First-principles data

r²SCAN predicts that Ba3IrAu (P21/m, monoclinic) has an atomic volume of 36.9 Å3/atom.
HSE06 predicts that Cs7(CN)Br6 (R3) has a calculated smallest direct gap of 5.81 eV.
r2SCAN+rVV10 predicts that Rb2MnNp3S8 (R3m) has a Mn-projected spin moment magnitude from a calculation with spin-orbit coupling of 4.39 μB and a Np-projected spin moment magnitude from a calculation with spin-orbit coupling of 2.75 μB.
r²SCAN predicts that a (010)-oriented surface of CaLa3Au2 (Pmc21, orthorhombic) (terminated by Ca over Au) has a γ_surf of 0.72 J/m².
r2SCAN+rVV10 gives La4Bi2SbTe (P2/m) a stiffness matrix element C11 of 96.6 GPa, a stiffness matrix element C12 of 29.0 GPa, a stiffness matrix element C13 of 43.3 GPa, a stiffness matrix element C22 of 97.1 GPa, a stiffness matrix element C23 of 43.5 GPa and a stiffness matrix element C33 of 81.8 GPa.
AM05 predicts that Al3BP3Sb (Amm2, orthorhombic) (remark: doubtful) has an ε_∞ (isotropic average) of 9.978 and an orientationally averaged refractive index in the long-wavelength limit of 3.159.
r²SCAN predicts that LaPd4Ga2Al (R-3m, rhombohedral) has an unscreened free-carrier plasma energy ħω_p of 5.33 eV, a lowest bare plasma energy over all polarisations of 3.77 eV, an energy of the lowest plasmon mode of 12.25 eV, a plasmonic quality factor −ε_1/ε_2 at 633 nm of 1.1, a solar absorptance of an opaque sample of 32 % and a light transmittance τ_v of a 10 nm layer of 45 %.
r2SCAN+U predicts that Ca6Ni5O15 (P21, monoclinic) has a stiffness matrix element C11 of 175 GPa, a stiffness matrix element C12 of 74.2 GPa, a stiffness matrix element C13 of 102 GPa, a stiffness matrix element C22 of 190 GPa, a stiffness matrix element C23 of 60.3 GPa and a stiffness matrix element C33 of 217 GPa.
r²SCAN gives the (100) surface of Mg2Ti3O8 (C2/m) (ending in Mg over 4 O, from the bulk band edges) a surface ionization potential (IP) of 5.93 eV.
r²SCAN gives Cr5Mn4 (I4/mmm, tetragonal) an average Bader volume per Cr atom of 13.8 Å3 and an average Bader volume per Mn atom of 14.3 Å3.
revPBE+D3 gives CrBr3 (R-3) (remark: D3 may have made this false; the highest polar mode's) a transverse optical phonon frequency at the Γ point of 296 cm⁻¹.
r2SCAN+rVV10 gives rhombohedral GeSb2Te4 (0001) with an orthorhombic Sr3P4 (010) overlayer an ideal work of separation of 0.454 J/m², a shortest nearest-neighbour distance across the interface of 2.90 Å and an interfacial dipole shift of -1.08 eV.
r2SCAN+SOC predicts that Ta3Mo5 (Imm2) has a calculated bandgap energy of 0.00 eV.
r²SCAN gives Nb6PdSn (Cmmm) a DOS(E_F) of 0.87 per eV per atom.
r²SCAN predicts that YRhBi (P-62m) has a shortest Rh–Bi bond length of 2.83 Å and a shortest Y–Rh bond length of 3.03 Å.
PBEsol gives Na2GeBr2Cl2 (Cmmm, orthorhombic) a m_h* (harmonic average over directions) of 1.136 mₑ, a Voigt–Reuss–Hill shear modulus of 9.50 GPa, a Hill-averaged Young's modulus of 23.99 GPa, a frequency of the highest optical mode at Γ in the computed cell of 211.1 cm⁻¹, a Poisson's ratio (Hill) of 0.263 and a speed of sound (longitudinal, polycrystalline) of 3.074 km/s.
LAK gives Ti2Ag (I4/mmm, tetragonal) (-1.5% [001] uniaxial strain, lateral dimensions fixed) a density of states within about 0.2 eV of the Fermi energy of 0.544 states/eV per atom and an average Fermi velocity of 3.929 10⁵ m/s.
r2SCAN with HSE06 band edges gives a selenium-on-gallium antisite (Se(Ga)) in β-gallium sesquiselenide (at (0.03, 0.25, 0.5), Wyckoff 4a) a (−2/−3) thermodynamic transition level above the valence band edge of 2.03 eV and a (−2/−3) thermodynamic transition level below the conduction band edge of 0.08 eV.
r²SCAN gives Y2GaSn2 (C2/m) an Y 4d contribution to N(E_F) in states per eV per Y atom of 0.49, a Ga 4s contribution to N(E_F) in states per eV per Ga atom of 0.009, a Ga 4p contribution to N(E_F) in states per eV per Ga atom of 0.10, a Sn 5s contribution to N(E_F) in states per eV per Sn atom of 0.014 and a Sn 5p contribution to N(E_F) in states per eV per Sn atom of 0.17.
r2SCAN with spin–orbit coupling predicts that SrYCuTe2Se (Cmcm) (remark: The undoped crystal's own electrons and holes change the coefficient by 10 μV/K or more up to 10¹⁸ per cm³ at 900 K, and the second set's often at heavier doping and lower temperature too. Those values hang on the gap, and on giving electrons and holes the same relaxation time. r2SCAN usually makes a gap too narrow. HSE06 gives these bands a gap of 1.10 eV) has a σ/τ (undoped, 600 K) of 0.0021 ×10¹⁸ per Ω m s and a σ/τ (undoped, 900 K) of 0.046 ×10¹⁸ per Ω m s.
r²SCAN predicts that LaSc2N3 (P-3, trigonal) has an atomic volume of 14.1 Å3/atom.
r²SCAN predicts that CrAlGe (F222, orthorhombic) has a formation enthalpy of 0.00 eV atom⁻¹.
BEEF-vdW predicts that the (101) surface of V3Mo2Rh (P4/mmm) (8.6 Å film) (remark: doubtful: it includes the strain energy of another functional's geometry) has a γ_surf of 2.83 J/m².
PET-OMAD-S (machine-learned potential) predicts that CuGePS (R3m) has an atomic volume of 18.4 Å3/atom.